{"compound": "CdZnSe₂", "space_group": "P4̄m2", "method": "PET-OMAD-S (machine-learned potential)", "formation enthalpy [eV/atom]": -0.6}